formula & space group & method & result \\
\hline
Ag2Sr8Si & Cm & r²SCAN & mean Bader charge (Sr) 0.95 e; mean Bader charge (Ag) -2.47 e; mean Bader charge (Si) -2.67 e \\
SnInAg2Ba & Imm2 & r²SCAN & mean Bader charge (Ba) 1.29 e; mean Bader charge (Ag) -0.42 e; mean Bader charge (In) 0.04 e; mean Bader charge (Sn) -0.48 e \\
Au3Zr3Mg2 & P63/mcm & r²SCAN & mean Bader charge (Mg) 1.56 e; mean Bader charge (Zr) 1.42 e; mean Bader charge (Au) -2.46 e \\
SnCu3 & Cmcm & r²SCAN & mean Bader charge (Cu) -0.07 e; mean Bader charge (Sn) 0.22 e \\